Computed values

With DFT-r2SCAN, we obtain for Ca2Au9Zn2Sn [C222] an E_hull of 33 meV atom⁻¹, a cohesive energy (E_coh) of 3.37 eV atom⁻¹, an electronic density of states at the Fermi level N(EF) of 0.38 per eV per atom, a bare linear specific-heat coefficient γb of 12.5 mJ/(mol K²), a mass density of 12.94 g/cm^3 and a DFT+SOC formation energy of -0.435 eV atom⁻¹.

With DFT-r2SCAN, we obtain for Y₆Pt₅Ag [Immm, No. 71] an E_hull of 59 meV atom⁻¹, a cohesive energy (E_coh) of 5.79 eV atom⁻¹, an electronic density of states at the Fermi level N(EF) of 0.58 per eV per atom, a bare linear specific-heat coefficient γb of 16.4 mJ/(mol K²), a mass density of 10.43 g/cm^3 and a DFT+SOC formation energy of -1.101 eV atom⁻¹.

With DFT-r2SCAN, we obtain for Y₂TiFeSi₂ [P4̄m2, No. 115] an E_hull of 55 meV atom⁻¹, a cohesive energy (E_coh) of 5.14 eV atom⁻¹, an electronic density of states at the Fermi level N(EF) of 0.61 per eV per atom, a bare linear specific-heat coefficient γb of 8.64 mJ/(mol K²) and a mass density of 4.81 g/cm^3.

With DFT-r2SCAN, we obtain for Ca₃Ga₂Sn₂ [C2/m, No. 12] an E_hull of 37 meV atom⁻¹, a cohesive energy (E_coh) of 3.28 eV atom⁻¹, an electronic density of states at the Fermi level N(EF) of 0.30 per eV per atom, a bare linear specific-heat coefficient γb of 4.97 mJ/(mol K²), a mass density of 4.37 g/cm^3 and a DFT+SOC formation energy of -0.650 eV atom⁻¹.

With r2SCAN+rVV10, we obtain for LaAsSe [Cmce, No. 64] an E_hull of 20 meV atom⁻¹, a cohesive energy (E_coh) of 5.12 eV atom⁻¹, an electronic density of states at the Fermi level N(EF) of 0.001 per eV per atom, a bare linear specific-heat coefficient γb of 0.006 mJ/(mol K²) and a mass density of 6.37 g/cm^3.

Calculations on La2CeCuS5 [Cmc21] with DFT-r2SCAN yield an E_hull of 27 meV atom⁻¹, a cohesive energy (E_coh) of 5.50 eV atom⁻¹, an electronic density of states at the Fermi level N(EF) of 0.30 per eV per atom, a bare linear specific-heat coefficient γb of 6.39 mJ/(mol K²) and a mass density of 5.18 g/cm^3.

Calculations on WMnIr6 [P-6m2] with DFT-r2SCAN yield an E_hull of 0.0 meV atom⁻¹, a cohesive energy (E_coh) of 7.05 eV atom⁻¹, an electronic density of states at the Fermi level N(EF) of 0.53 per eV per atom, a bare linear specific-heat coefficient γb of 9.92 mJ/(mol K²), a mass density of 20.31 g/cm^3 and a DFT+SOC formation energy of -0.306 eV atom⁻¹.

With DFT-r2SCAN, we obtain for Ta₃ReRu [P4/mmm, No. 123] an E_hull of 56 meV atom⁻¹, a cohesive energy (E_coh) of 7.91 eV atom⁻¹, an electronic density of states at the Fermi level N(EF) of 0.57 per eV per atom, a bare linear specific-heat coefficient γb of 6.70 mJ/(mol K²), a mass density of 16.85 g/cm^3 and a DFT+SOC formation energy of -0.375 eV atom⁻¹.

With r2SCAN+U, we obtain for Sr₂FeGeO₆ [Fm3̄m, No. 225] an E_hull of 67 meV atom⁻¹, an electronic density of states at the Fermi level N(EF) of 0.34 per eV per atom, a bare linear specific-heat coefficient γb of 8.1 mJ/(mol K²) and a mass density of 5.86 g/cm^3.

Calculations on MgZrAuZn [F4̄3m, No. 216] with DFT-r2SCAN yield an E_hull of 29 meV atom⁻¹, a cohesive energy (E_coh) of 3.54 eV atom⁻¹, an electronic density of states at the Fermi level N(EF) of 0.39 per eV per atom, a bare linear specific-heat coefficient γb of 3.68 mJ/(mol K²), a mass density of 8.67 g/cm^3 and a DFT+SOC formation energy of -0.483 eV atom⁻¹.

Calculations on La₃In₃Al [C2/m, No. 12] with DFT-r2SCAN yield an E_hull of 23 meV atom⁻¹, a cohesive energy (E_coh) of 3.85 eV atom⁻¹, an electronic density of states at the Fermi level N(EF) of 0.51 per eV per atom, a bare linear specific-heat coefficient γb of 8.40 mJ/(mol K²) and a mass density of 6.22 g/cm^3.

Calculations on AgSnSiSe₄ [I4̄, No. 82] with r2SCAN+rVV10 yield an E_hull of 120 meV atom⁻¹, a cohesive energy (E_coh) of 3.48 eV atom⁻¹, an electronic density of states at the Fermi level N(EF) of 0.47 per eV per atom, a bare linear specific-heat coefficient γb of 7.77 mJ/(mol K²), a mass density of 4.78 g/cm^3 and a DFT+SOC formation energy of -0.296 eV atom⁻¹.

Calculations on La₅Pd₂Ga [I4/mcm, No. 140] with DFT-r2SCAN yield an E_hull of 27 meV atom⁻¹, a cohesive energy (E_coh) of 4.43 eV atom⁻¹, an electronic density of states at the Fermi level N(EF) of 0.60 per eV per atom, a bare linear specific-heat coefficient γb of 11.28 mJ/(mol K²) and a mass density of 7.12 g/cm^3.

Calculations on Y₂IrCuC [P4/mmm, No. 123] with DFT-r2SCAN yield an E_hull of 44 meV atom⁻¹, a cohesive energy (E_coh) of 5.90 eV atom⁻¹, an electronic density of states at the Fermi level N(EF) of 0.29 per eV per atom, a bare linear specific-heat coefficient γb of 3.40 mJ/(mol K²), a mass density of 7.89 g/cm^3 and a DFT+SOC formation energy of -0.528 eV atom⁻¹.

Calculations on Y₃Mg₄Ni₄ [Immm, No. 71] with DFT-r2SCAN yield an E_hull of 85 meV atom⁻¹, a cohesive energy (E_coh) of 3.62 eV atom⁻¹, an electronic density of states at the Fermi level N(EF) of 0.64 per eV per atom, a bare linear specific-heat coefficient γb of 16.5 mJ/(mol K²) and a mass density of 4.67 g/cm^3.

Experiment gives PtB (hexagonal, P63/mmc) a density of 17.25 g/cm³ (theoretical density). Calculations on platinum monoboride (PtB) [P3̄m1, No. 164] with DFT-r2SCAN yield an E_hull of 9 meV atom⁻¹, a cohesive energy (E_coh) of 6.14 eV atom⁻¹, an electronic density of states at the Fermi level N(EF) of 0.08 per eV per atom, a bare linear specific-heat coefficient γb of 0.40 mJ/(mol K²), a mass density of 14.73 g/cm^3 and a DFT+SOC formation energy of -0.191 eV atom⁻¹.

Calculations on TiCrRhAl [F4̄3m, No. 216] with DFT-r2SCAN yield an E_hull of 80 meV atom⁻¹, a cohesive energy (E_coh) of 4.89 eV atom⁻¹, an electronic density of states at the Fermi level N(EF) of 0.79 per eV per atom, a bare linear specific-heat coefficient γb of 7.48 mJ/(mol K²) and a mass density of 6.79 g/cm^3.

With DFT-r2SCAN, we obtain for Ni₅SiB [P4/mmm, No. 123] an E_hull of 30 meV atom⁻¹, a cohesive energy (E_coh) of 5.22 eV atom⁻¹, an electronic density of states at the Fermi level N(EF) of 0.69 per eV per atom, a bare linear specific-heat coefficient γb of 11.34 mJ/(mol K²) and a mass density of 7.95 g/cm^3.

Calculations on ZnIn₄ [I4/m, No. 87] with DFT-r2SCAN yield an E_hull of 83 meV atom⁻¹, a cohesive energy (E_coh) of 2.14 eV atom⁻¹, an electronic density of states at the Fermi level N(EF) of 0.41 per eV per atom, a bare linear specific-heat coefficient γb of 4.80 mJ/(mol K²) and a mass density of 7.27 g/cm^3.

With DFT-r2SCAN, we obtain for CaRuSn₄ [I4/mcm, No. 140] an E_hull of 57 meV atom⁻¹, a cohesive energy (E_coh) of 3.87 eV atom⁻¹, an electronic density of states at the Fermi level N(EF) of 0.30 per eV per atom, a bare linear specific-heat coefficient γb of 4.32 mJ/(mol K²), a mass density of 6.97 g/cm^3 and a DFT+SOC formation energy of -0.300 eV atom⁻¹.

Calculations on CaY₇ [Fm3̄m, No. 225] with DFT-r2SCAN yield an E_hull of 97 meV atom⁻¹, a cohesive energy (E_coh) of 3.77 eV atom⁻¹, an electronic density of states at the Fermi level N(EF) of 1.00 per eV per atom, a bare linear specific-heat coefficient γb of 18.88 mJ/(mol K²) and a mass density of 3.96 g/cm^3.

With DFT-r2SCAN, we obtain for URu₂Rh [P4/mmm, No. 123] an E_hull of 0.0 meV atom⁻¹, a cohesive energy (E_coh) of 6.34 eV atom⁻¹, an electronic density of states at the Fermi level N(EF) of 0.69 per eV per atom, a bare linear specific-heat coefficient γb of 6.56 mJ/(mol K²), a mass density of 14.4 g/cm^3 and a DFT+SOC formation energy of -0.525 eV atom⁻¹.

Calculations on La6Ge2AsSe3 [C2/m] with r2SCAN+rVV10 yield an E_hull of 0.0 meV atom⁻¹, a cohesive energy (E_coh) of 5.56 eV atom⁻¹, an electronic density of states at the Fermi level N(EF) of 0.21 per eV per atom, a bare linear specific-heat coefficient γb of 6.1 mJ/(mol K²) and a mass density of 6.07 g/cm^3.

Calculations on Sc₆AgAl₂ [P4₂/mnm, No. 136] with DFT-r2SCAN yield an E_hull of 72 meV atom⁻¹, a cohesive energy (E_coh) of 4.05 eV atom⁻¹, an electronic density of states at the Fermi level N(EF) of 0.87 per eV per atom, a bare linear specific-heat coefficient γb of 18.45 mJ/(mol K²) and a mass density of 3.69 g/cm^3.